[DFT (r2SCAN)] FrAsO₂ in Pbcm, no. 57: V/N = 24.4 Å3/atom
[DFT (r2SCAN)] CaAg6Ga6 in Immm: interband imaginary permittivity ε″ at 0.5 eV = 121, interband imaginary permittivity ε″ at 0.75 eV = 87, interband imaginary permittivity ε″ at 1 eV = 69, interband imaginary permittivity ε″ at 1.25 eV = 42, interband imaginary permittivity ε″ at 1.5 eV = 29, interband imaginary permittivity ε″ at 2 eV = 19
[DFT (r2SCAN)] CaMn₂O₄ in Pbcm, no. 57: calculated density = 4.68 g/cm^3, decomposition energy (negative if stable) = -43 meV atom⁻¹, energy of cohesion = 5.34 eV/atom [experiment: density 4.63 g/cm³ (marokite, calculated from X-ray cell)]
[r2SCAN + spin-orbit coupling] chalcopyrite silver indium selenide in I-42d, no. 122, holes in the valence band (remark: The undoped crystal's own electrons and holes change the coefficient by 10 μV/K or more up to 10¹⁸ per cm³ at 600 K and up to 10¹⁹ at 900 K, and the second set's often at heavier doping and lower temperature too. Those values, of which some even have their sign reversed, hang on the gap, and on giving electrons and holes the same relaxation time. r2SCAN usually makes a gap too narrow. HSE06 gives these bands a gap of 0.90 eV): Seebeck coefficient (1e+18 cm⁻³ doping, 900 K) = -142 μV/K, Seebeck coefficient (1e+19 cm⁻³ doping, 900 K) = 264 μV/K, Seebeck coefficient (1e+20 cm⁻³ doping, 900 K) = 294 μV/K, Seebeck coefficient (1e+21 cm⁻³ doping, 900 K) = 144 μV/K
[hybrid DFT (HSE06)] NaLa2RuO6 in P21/c: calculated Eg^dir = 2.82 eV
[DFT (PBEsol)] La4Al3GaO12 in P-1: average ε∞ = 4.831, orientationally averaged refractive index in the long-wavelength limit = 2.198
[r2SCAN+U] SrCaCrF7 in Pnma, (100) surface, ending in F over CaF4, from the bulk band edges: surface electron affinity = 2.72 eV
[DFT (r2SCAN)] Sr₂Mg₃Ga₂ in C2/m, no. 12: optical absorption per unit volume of a small spherical particle in water between 400 and 700 nm = 22 μm²/μm³, optical absorption per unit volume of a small spherical particle in water between 700 and 1350 nm = 4.9 μm²/μm³